{"formula": "Ti2WNbSi4", "sg": "Pmm2", "xc": "PET-OMAD-S (machine-learned potential)", "unit cell volume (Z = 1) [Å³]": 118.0}
{"formula": "KScHf₂O₆", "sg": "Amm2", "xc": "PET-MAD-S 1.6 (machine-learned potential)", "unit cell volume (Z = 2) [Å³]": 275.4}
{"formula": "ordered AuAlSe₀.₅S₁.₅", "sg": "Pm", "xc": "r2SCAN+D3(BJ)", "unit cell volume [Å³]": 183.2, "number of atoms in the cell": 8, "volume per atom [Å³]": 22.90}
{"formula": "Mg₃In₂O₆", "sg": "R3m", "xc": "AM05", "unit cell volume (hexagonal axes, Z = 3) [Å³]": 423.9}
{"formula": "Pt2Zn4GaSi", "sg": "P-6m2", "xc": "r2SCAN meta-GGA", "unit cell volume [Å³]": 122.7, "number of atoms in the cell": 8, "volume per atom [Å³]": 15.33}
{"formula": "lead metagermanate", "sg": "Cmc2₁", "xc": "r2SCAN meta-GGA", "unit cell volume [Å³]": 325.8, "number of formula units Z": 4}
{"formula": "Na₂NiO₂", "sg": "P2₁/m", "xc": "vdW-DF-cx", "unit cell volume [Å³]": 123.3, "number of atoms in the cell": 10}
{"formula": "LaScSb", "sg": "I4/mmm", "xc": "MACE-MPA-0 (machine-learned potential)", "unit cell volume (Z = 4) [Å³]": 345.5, "volume per atom [Å³]": 28.79}
{"formula": "Na₂PtZrO₅", "sg": "Pnma", "xc": "r2SCAN meta-GGA", "unit cell volume (Z = 4) [Å³]": 434.2, "volume per atom [Å³]": 12.06}
{"formula": "MgNa₂SiSe₄", "sg": "I4̄2m", "xc": "DFT (PBEsol)", "unit cell volume (16 atoms) [Å³]": 436.2}
{"formula": "Mn₃Ni₅", "sg": "Cmmm", "xc": "r2SCAN+rVV10", "unit cell volume [Å³]": 181.6, "number of formula units Z": 2}
{"formula": "K₃YIr₂O₉", "sg": "P6₃/mmc", "xc": "HSE06 hybrid DFT", "unit cell volume [Å³]": 439.8, "number of formula units Z": 2, "volume per atom [Å³]": 14.66}
{"formula": "Ga₅P₃As₂", "sg": "C2", "xc": "r2SCAN meta-GGA", "unit cell volume [Å³]": 423.9, "number of formula units Z": 2}
{"formula": "ScZr2", "sg": "I4/mmm", "xc": "vdW-DF2", "unit cell volume [Å³]": 146.6, "number of formula units Z": 2}
{"formula": "CsAgBr2", "sg": "P4/nmm", "xc": "PET-OMAD-S (machine-learned potential)", "unit cell volume [Å³]": 272.3, "number of formula units Z": 2, "volume per atom [Å³]": 34.04}
{"formula": "TaCoSi", "sg": "Cmcm", "xc": "r2SCAN+rVV10", "unit cell volume (12 atoms) [Å³]": 156.0}